DFT results

VMn₂Si₆ (space group C222) was studied in r2SCAN, where its unit-cell volume equals 211.7 Å³ and its number of formula units Z equals 2.
PbSn₂ZnSe₄ (space group Pmm2) was studied in PBEsol, where its volume of the conventional unit cell (8 atoms) equals 202.3 Å³.
Within r2SCAN, HfTaZnGa (space group I-4m2) is found to have a volume of the unit cell of 134.5 Å³ and a number of atoms in the cell of 8.
FeCd₁₃ (space group C2/m) was studied in PET-OMat-S (machine-learned potential), where its cell volume V equals 610.4 Å³, its number of atoms in the cell equals 28 and its volume per atom equals 21.80 Å³.
Within HSE06, Zr2CoNiSi2 (space group C2/m) is found to have a cell volume V of 175.2 Å³, a number of formula units Z of 2 and a volume per atom of 14.60 Å³.
Sc₃C (space group R-3c) was studied in SevenNet-l3i5 (machine-learned potential), where its cell volume V (hexagonal axes) equals 459.4 Å³ and its number of atoms in the cell equals 24.
Within r2SCAN+U, Ba₂BiGaO₅ (space group P2₁) is found to have a conventional cell volume of 304.2 Å³, a number of formula units Z of 2 and a volume per atom of 16.90 Å³.
Within r2SCAN+rVV10, CsTl₂Zn₂Cl₇ (space group R32) is found to have a cell volume V (hexagonal axes) of 1212 Å³, a number of atoms in the cell of 36 and a volume per atom of 33.67 Å³.
Ga₂AlSbAs₂ (space group P3m1) was studied in PBE, where its unit cell volume equals 155.3 Å³ and its number of atoms in the cell equals 6.
Ca₅Tl₄Sn (space group P4/mmm) was studied in PBEsol, where its unit cell volume (Z = 1) equals 277.9 Å³.
Within r2SCAN+D3(BJ), GeBiSe (space group C2/m) is found to have a volume of the conventional unit cell (Z = 4) of 355.7 Å³.
CeGdCu₂O₂S₂ (space group P4mm) was studied in r2SCAN, where its unit-cell volume equals 127.6 Å³ and its number of formula units Z equals 1.
Within r2SCAN+rVV10, LaYO₂Br₂ (space group P4mm) is found to have a unit cell volume of 124.3 Å³ and a number of formula units Z of 1.
Sr3CrO5 (space group Pmmn) was studied in r2SCAN+U, where its unit cell volume (Z = 2) equals 250.2 Å³ and its volume per atom equals 13.90 Å³.
MgCuP (space group P6₃mc) was studied in PET-OMat-S (machine-learned potential), where its cell volume V (Z = 2) equals 90.72 Å³.
ordered Sn₀.₁₂₅Ge₀.₈₇₅ (space group I-42m) was studied in GFN1-xTB (tight binding), where its unit-cell volume equals 401.7 Å³, its number of atoms in the cell equals 16 and its volume per atom equals 25.11 Å³.
YCl₄ (space group C2/m) was studied in r2SCAN+rVV10, where its unit cell volume equals 677.0 Å³, its number of formula units Z equals 4 and its volume per atom equals 33.85 Å³.
Within PBEsol, V₂CrTa₃C₆ (space group C2/m) is found to have a unit cell volume (Z = 2) of 236.5 Å³.
CaNb₂Ru₃ (space group P4/mmm) was studied in r2SCAN, where its unit cell volume equals 103.4 Å³ and its number of atoms in the cell equals 6.
Within r2SCAN, ordered CdS₀.₇₅Se₀.₂₅ (space group P3m1) is found to have a volume of the unit cell (8 atoms) of 209.8 Å³.
Tb₄GaSbS₉ (space group Aea2) was studied in r2SCAN, where its unit cell volume (120 atoms) equals 2662 Å³ and its volume per atom equals 22.18 Å³.
CaCuAs (space group P63/mmc) was studied in PET-MAD-S 1.6 (machine-learned potential), where its cell volume V (Z = 2) equals 119.3 Å³.
Pd8PtIn2 (space group C2/m) was studied in r2SCAN, where its unit cell volume equals 346.7 Å³ and its number of atoms in the cell equals 22.
HfPdSe₄ (space group P2/m) was studied in rev-vdW-DF2, where its volume of the unit cell equals 136.1 Å³, its number of atoms in the cell equals 6 and its volume per atom equals 22.68 Å³.
Y₂Cr₂CSi₂ (space group C2/m) was studied in r2SCAN, where its unit cell volume (14 atoms) equals 222.6 Å³ and its volume per atom equals 15.90 Å³.
Within LDA, SrReH₉ (space group P6₃/mmc) is found to have a unit cell volume of 185.8 Å³, a number of atoms in the cell of 22 and a volume per atom of 8.445 Å³.
Within LDA, TiAl₂Si₂ (space group P-3m1) is found to have a cell volume V of 81.62 Å³, a number of formula units Z of 1 and a volume per atom of 16.32 Å³.
Rb5AuO2Te (space group P4/mmm) was studied in MACE-MPA-0 (machine-learned potential), where its cell volume V equals 310.2 Å³ and its number of atoms in the cell equals 9.
Si3GeSn2 (space group P3m1) was studied in PBEsol, where its volume of the conventional unit cell (Z = 1) equals 150.3 Å³.
Within PBEsol, defect chalcopyrite ZnGa₂Se₄ is found to have a cell volume (Z = 2) of 329.2 Å³.
Pb₂MnI₆ (space group P-31m) was studied in r2SCAN+U+rVV10, where its unit-cell volume (Z = 1) equals 360.6 Å³.
Within PBEsol, 2H-ScCuO₂ (space group P6₃/mmc) is found to have a volume of the unit cell (Z = 2) of 100.9 Å³.